Task: estimate the r2SCAN meta-GGA result for orthorhombic La3Ag3In8 (Immm).
Answer: average partial charge on lanthanum by Bader partitioning 1.38 e, average partial charge on silver by Bader partitioning -0.38 e and average partial charge on indium by Bader partitioning -0.37 e

Q: What does r2SCAN meta-GGA give for orthorhombic Zr2RhPt5 (Pbam)?
A: The average partial charge on zirconium by Bader partitioning is 1.92 e, the average partial charge on rhodium by Bader partitioning is -0.38 e and the average partial charge on platinum by Bader partitioning is -0.69 e.

Q: What does r2SCAN meta-GGA give for tetragonal BaMg2Si2 (I4/mmm)?
A: The average partial charge on barium by Bader partitioning is 1.19 e, the average partial charge on magnesium by Bader partitioning is 1.49 e and the average partial charge on silicon by Bader partitioning is -2.09 e.

Task: estimate the r2SCAN meta-GGA result for CaPtAs2 (P2/m).
Answer: average partial charge on calcium by Bader partitioning 1.45 e, average partial charge on platinum by Bader partitioning -0.67 e and average partial charge on arsenic by Bader partitioning -0.39 e

Task: estimate the r2SCAN+rVV10 result for monoclinic Ca5YSe6 (C2/m).
Answer: average partial charge on calcium by Bader partitioning 1.46 e, average partial charge on yttrium by Bader partitioning 1.87 e and average partial charge on selenium by Bader partitioning -1.53 e

Task: estimate the r2SCAN meta-GGA result for Y3Cu7Zn2 (R-3m).
Answer: average partial charge on yttrium by Bader partitioning 1.57 e, average partial charge on copper by Bader partitioning -0.62 e and average partial charge on zinc by Bader partitioning -0.20 e

Q: What does r2SCAN meta-GGA give for trigonal Pt2AuTe3 (P-3m1)?
A: The average partial charge on platinum by Bader partitioning is -0.40 e, the average partial charge on gold by Bader partitioning is -0.08 e and the average partial charge on tellurium by Bader partitioning is 0.29 e.

Q: What does r2SCAN+rVV10 give for BaBiTe2F (P4/nmm)?
A: The average partial charge on barium by Bader partitioning is 1.57 e, the average partial charge on bismuth by Bader partitioning is 0.81 e, the average partial charge on tellurium by Bader partitioning is -0.76 e and the average partial charge on fluorine by Bader partitioning is -0.86 e.